Formula & Space group & Case & Theory & Work function [eV] \\
\hline
BaAgGa$_{6}$(201) surface & P4/mmm & - & r2SCAN & 3.59 \\
MgHf$_{3}$N$_{4}$(100) surface & Pm$\bar{3}$m & MgHfN$_{2}$ termination above Hf$_{2}$N$_{2}$ & r2SCAN & 2.36 \\
HfZr3N4 & Pm-3m & (100) surface, ending in Zr2N2 over HfZrN2 & r2SCAN & 2.00 \\
G-phase Ti$_{6}$Co$_{16}$Si$_{7}$(111) surface & - & Co termination above 3 Si, Co, 3 Co, 3 Ti, 3 Co and CoSi$_{4}$ & r2SCAN & 4.23 \\
Pt3Ag2 & I4/mmm & (001) surface, 10.1 Å film & HSE06 & 4.24 \\
Ba$_{2}$SrCa(11$\bar{2}$0) surface & R3m & 8.3 Å thick layer & PBEsol & 2.47 \\
UFe4P12 & Im-3 & (110) face, a half-occupied layer of Fe2P2 termination above 2 P & r2SCAN & 4.81 \\
Ba$_{2}$PdO$_{2}$F$_{2}$(101) surface & I4/mmm & F termination above Ba & r2SCAN & 3.28 \\
SrMg2Pt & Cmcm & (100) surface, ending in SrMg2Pt over SrMg2Pt & r2SCAN & 3.12 \\
Ru$_{2}$InP(001) surface & Pmmn & - & r2SCAN & 3.69 \\
LiCo$_{2}$Ge(100) surface & Fm$\bar{3}$m & 2 Co termination above LiGe & r2SCAN & 4.53 \\
Ir$_{6}$Al$_{2}$B & - & slab cut parallel to the (111) plane, ~9 Å thick, indexed on the ordered crystal's axes, outermost Al replaced by Ga & r2SCAN & 5.32 \\